Q: What does r²SCAN+rVV10 give for rocksalt MgTe?
A: The theoretical density is 4.85 g/cc, the energy relative to competing phases is 36 meV/atom and the atomisation energy per atom is 3.15 eV/atom.
In the lab, MgTe (phase not stated) shows a cohesive energy of 571 kJ/mol, or 2.96 eV per atom (heats of formation). In the lab, MgTe (wurtzite, P63mc) shows a density of 3.85 g/cm³.

Q: What does r2SCAN meta-GGA give for MgS2 (space group Pa-3, cubic)?
A: The modulus of rigidity (G) is 42.0 GPa, the tensile modulus is 104 GPa, the transverse contraction ratio is 0.24, the theoretical density is 2.58 g/cc, the bulk modulus −V(∂P/∂V) is 66.4 GPa and the universal anisotropy index A^U is 0.01.

Q: What does r²SCAN+rVV10 give for Bi2La6Ru (space group P-62m, hexagonal)?
A: The magnetization is 0.10 T and the spin polarisation at the Fermi level is -14 %.

Q: What does r2SCAN meta-GGA give for Mg2CdHgTe4 (space group Pm)?
A: The electron effective mass is 0.14 mₑ.

Task: estimate the r2SCAN meta-GGA result for Li3Nb4O12Zn (space group P1, triclinic).
Answer: occupation n_3d per Zn atom 9.9, centre of gravity of the occupied Zn 3d states with respect to the Fermi energy -7.87 eV, occupation n_4d per Nb atom 2.6, centre of gravity of the occupied Nb 4d states with respect to the Fermi energy -6.85 eV, occupation n_2p per O atom 5.0 and centre of gravity of the occupied O 2p states with respect to the Fermi energy -5.72 eV

Task: estimate the r²SCAN+U result for FeIn2O7Sb (space group Imma, orthorhombic).
Answer: formation energy per atom -1.74 eV/atom

Q: What does r2SCAN meta-GGA give for Al2La2Zn15 (space group R-3m, rhombohedral)?
A: The CIELAB lightness is 87, the CIE a* is -1, the color parameter b* is 0.00 and the colour coordinate C* (CIELAB) is 1.

Q: What does r²SCAN+U give for a (11-20)-oriented surface of NiO6PtSr3 (space group R-3c, rhombohedral) (2 Sr termination above 2 O)?
A: The shift of the outer Sr atoms toward the vacuum, relative to the slab midplane is -0.18 Å.